Computed values

DFT (PBEsol) predicts that HfTaVC2 (R3m) has a formation energy from the elements of -0.62 eV atom⁻¹.

DFT (PBE) predicts that ZrMn2B2C (Cmmm) has a maximum atomic magnetic moment μ$_{max}$ of 1.55 Bohr magnetons, a magnetic polarization J of 0.00 T, a magnitude of the spin polarization at the Fermi level of 0.0 % and an energy of the lowest non-ferromagnetic order relative to the ferromagnetic state of -25.1 meV per magnetic atom.